Simulation summary

[PBEsol] K2NiF4-type rubidium tetrafluorozincate: unit cell volume (14 atoms) = 232.9 Å³
[HSE06] Nb3Ru4Sn (space group #166): unit cell volume (hexagonal axes, 24 atoms) = 374.9 Å³
[Stillinger-Weber (force field)] HgZn2CdS4 (space group Pm): conventional cell volume (8 atoms) = 177.9 Å³
[PBEsol] Cu2AuAg (space group Pmm2): volume of the conventional unit cell (Z = 1) = 57.47 Å³, volume per atom = 14.37 Å³
[r2SCAN] Ag2AlO2 (space group #164): unit cell volume = 61.30 Å³, number of formula units Z = 1
[r2SCAN] CoPt2Cu2 (space group #166): cell volume V (hexagonal axes, Z = 3) = 198.2 Å³
[r2SCAN] Sc3Ir5B2 (space group #127): unit-cell volume (20 atoms) = 279.4 Å³
[r2SCAN] Zr3Cu2Zn4 (space group I41/amd): conventional cell volume (Z = 4) = 579.6 Å³
[LDA] ZrSSe (space group #187): cell volume (6 atoms) = 133.0 Å³
[r2SCANh] Sr8Bi11TaO38 (space group #3): unit cell volume (58 atoms) = 905.4 Å³
[r2SCAN] Ti10BSb6 (space group #162): volume of the conventional unit cell = 301.1 Å³, number of atoms in the cell = 17, volume per atom = 17.71 Å³
[r2SCAN] Rb2KTlCl4 (space group #10): cell volume (8 atoms) = 273.4 Å³